Calculated properties

With SevenNet-l3i5 (machine-learned potential), we obtain for SrCaFe2O6 (P4/mmm) a unit cell volume (10 atoms) of 116.3 Å³.

Calculations on Y₈Fe₂As₉ (C2/m) with r²SCAN yield a unit cell volume (Z = 2) of 879.3 Å³ and a volume per atom of 23.14 Å³.

With rVV10, we obtain for Sn₃CuO₄ (P4mm) a unit cell volume of 138.5 Å³, a number of atoms in the cell of 8 and a volume per atom of 17.31 Å³.

With vdW-DF-C09, we obtain for LaNi₂In (R3̄m) a unit cell volume (hexagonal axes) of 229.9 Å³, a number of atoms in the cell of 12 and a volume per atom of 19.16 Å³.